V₂Fe₃Pt₃ (Pmmm) | r2SCAN (remark: metallic, and in good metals electrons carry most of the heat) | K/μ: 1.83 | compressional wave velocity: 5.02 km s⁻¹ | transverse sound velocity: 2.82 km s⁻¹ | v_m: 3.14 km s⁻¹ | Debye temperature θ_D: 391 K | minimum lattice thermal conductivity: 1.0 W/(m·K)
indium gallium zinc oxide (P2/m), vacancy–Sn defect pair (V_In–Sn_In), atomically ordered alloy | HSE06 | (2-/-) CTL above the VBM: 1.22 eV | (2-/-) CTL below the CBM: 1.76 eV
BaFeSbO₆ (P312) | SevenNet-0 (machine-learned potential) (remark: without LO-TO splitting) | highest optical phonon frequency at Γ: 578 cm^-1
NbFeIr₂ (P4/mmm) | r2SCAN | unsigned on-site spin magnetic moment (Fe, w/ SOC): 2.76 μB
α-aluminum(III) oxide, N–Ga defect pair (N_O–Ga_Al) | HSE06 | (2+/3+) CTL above the VBM: 0.97 eV | (2+/3+) CTL below the CBM: 7.14 eV | (+/2+) CTL above the VBM: 1.18 eV | (+/2+) CTL below the CBM: 6.92 eV | (0/+) CTL above the VBM: 1.30 eV | (0/+) CTL below the CBM: 6.81 eV
Mn4Fe2Ga3 (P-3m1) | r2SCAN | L* (CIELAB colour): 76 | color coordinate a*: 1 | b*: 3 | chroma C*: 3
HoY₄N₅ (I4/mmm) | r2SCAN | VB1–VB2 splitting: 0.00 eV
K₂MnAuS₄ (Fddd) | r2SCAN+rVV10 | saturation magnetisation μ_0M_s: 0.12 T | spin polarization at the Fermi level: 43 %
spinel zinc iron oxide | r2SCAN+U | single-axis rms displacement u_rms (Zn, 0 K): 0.040 angstrom | single-axis rms displacement u_rms (Fe, 0 K): 0.039 angstrom | single-axis rms displacement u_rms (O, 0 K): 0.052 angstrom
europium hexaboride (Pm3̄m) | PBEsol | average DOS within approximately ±0.2 eV of the Fermi level: 0.855 states/eV per atom | spin polarization P close to the Fermi level: 94.24 % | shear modulus (VRH average): 106.2 GPa | VRH-averaged elastic modulus E: 260.9 GPa | elastic constant C11: 455.6 GPa | elastic constant C12: 12.61 GPa [measured: C11 = 415 GPa (single crystal, 200 K, ultrasonic), C12 = 42 GPa (single crystal, 200 K, ultrasonic)]
LiHfRhGe (F-43m) | PBEsol | lowest optical-branch frequency at the BZ center (negative for an imaginary mode): 172.7 cm^-1 | ε_∞ (isotropic average): 17.13 | directionally averaged lattice thermal conductivity κ_L at 300 K: 13.94 W/(m·K) | κ_l,avg (300 K, no isotope scattering): 15.11 W/(m·K) | static refractive index n(0) averaged over directions: 4.139 | optical anisotropy Δn (n_e − n_o): 0.000
Cr₄Mn₂Al₃C₃ (C2/c) | r2SCAN | first-neighbor distance r(Cr–C): 1.96 angstrom | first-neighbor distance r(Mn–C): 2.03 angstrom | first-neighbor distance r(Mn–Al): 2.63 angstrom
YbCo₂Al₈ (Pbam) | r2SCAN | unscreened plasma frequency: 2.47 eV | v_F,rms: 3.98 ×10⁵ m/s | product of electrical resistivity ρ and carrier mean free path λ: 34.9 ×10⁻¹⁶ Ω m² | lowest plasma frequency ω_p: 1.15 eV | largest principal plasma frequency: 3.84 eV | ρλ along the most favorable axis: 15.9 ×10⁻¹⁶ Ω m²
BaFe₂Se₄ (I4/m) | r2SCAN | Néel transition temperature: 400 K | mean-field critical temperature: 1870 K | Θ_CW: -2090 K | magnon band width: 227 meV | fastest spin-wave speed: 100 km s⁻¹ | minimum spin-wave velocity: 28 km s⁻¹
Hf₆Rh₅Pd (Immm) | r2SCAN | σ_abs/V for a small spherical nanoparticle in water at λ = 400–700 nm: 23 μm²/μm³ | σ_abs/V for a small spherical nanoparticle in water at λ = 700–1350 nm: 5.4 μm²/μm³
Er₅Tl₃ (I4/mcm) | r2SCAN | electron count per formula unit in the interstitial region: 0.16
BaPtGa(100) slab (P4/nmm), t_film = 9.3 Å | rev-vdW-DF2 (remark: doubtful: it includes the strain energy of another functional's geometry) | E_surf: 0.71 J/m²
KCaMoReO₈ (P2/c) | r2SCAN | bulk elastic modulus: 49 GPa
C₂₂H₃₂Na₂O₁₆ (P1̄) | r2SCAN+rVV10 | m_e* along a: 2.6 m_e
Tl₄MnPu₃O₁₂ (Im3̄m) | r2SCAN | N_v at 300 K: 3.7e+19 cm⁻³ | ΔE to next VB (same spin): 0.20 eV | absolute energy difference between the majority- and minority-spin VBMs: 0.50 eV
La₆CoRhIr₂ (R3) | r2SCAN | ε_2^inter(3 eV): 15 | ε_2^inter(5 eV): 7.3
Mg3MnSe2Te2 (R3m) | PBEsol (remark: not the ground state; doubtful: the gap is so narrow that the bands may be inverted) | electron effective mass m*: 3.89 m_e
Sr₄NiO₆ (R3̄c), at T = 600 K | r2SCAN+U | median free path ℓ of the phonons that carry heat: 12 nm | median phonon group velocity (heat-carrying modes): 2.9 km s⁻¹ | median phonon lifetime (heat-carrying modes): 3.6 ps
indium(II) sulfide (R3̄m), p-type transport | r2SCAN + spin-orbit coupling | thermoelectric power (TEP) at 900 K with doping of 1e+18 per cubic centimetre: 609 μV K⁻¹ | thermoelectric power (TEP) at 900 K with doping of 1e+19 per cubic centimetre: 412 μV K⁻¹ | thermoelectric power (TEP) at 900 K with doping of 1e+20 per cubic centimetre: 221 μV K⁻¹ | thermoelectric power (TEP) at 900 K with doping of 1e+21 per cubic centimetre: 73 μV K⁻¹